Simulation summary

Compound	Space group	Functional	Result	measured
AgCa2Si3	Fmmm, orthorhombic	r2SCAN	resistivity at 300 K (a) 31 μΩ cm; resistivity at 300 K (b) 74 μΩ cm; resistivity at 300 K (c) 54 μΩ cm	-
Mg2Tl	P-62m, hexagonal	PBEsol + SOC	resistivity at 300 K (a) 29 μΩ cm; resistivity at 300 K (c) 15 μΩ cm	-
HfTaN	P4/nmm	PBEsol + SOC	resistivity at 300 K (a) 21 μΩ cm; resistivity at 300 K (c) 33 μΩ cm	-
BaGe2Mn2	I4/mmm, tetragonal	PBEsol	resistivity at 300 K (a) 72 μΩ cm; resistivity at 300 K (c) 97 μΩ cm	-
ErZn2	Imma, orthorhombic	r2SCAN	resistivity at 300 K (a) 22 μΩ cm; resistivity at 300 K (b) 30 μΩ cm; resistivity at 300 K (c) 36 μΩ cm	-
Mn5Si3-type Si3Y5	-	r2SCAN	resistivity at 300 K (a) 130 μΩ cm; resistivity at 300 K (c) 140 μΩ cm	resistivity = 102 μΩ cm (293 K)
Hf2S	P63/mmc, hexagonal	r2SCAN	resistivity at 300 K (a) 45 μΩ cm; resistivity at 300 K (c) 42 μΩ cm	-
SmZn5	P6/mmm	r2SCAN	resistivity at 300 K (a) 28 μΩ cm; resistivity at 300 K (c) 17 μΩ cm	-
MgPdSm	P-62m, hexagonal	r2SCAN	resistivity at 300 K (a) 75 μΩ cm; resistivity at 300 K (c) 45 μΩ cm	-
AuCd-type MoPt	-	r2SCAN	resistivity at 300 K (a) 16 μΩ cm; resistivity at 300 K (b) 14 μΩ cm; resistivity at 300 K (c) 32 μΩ cm	-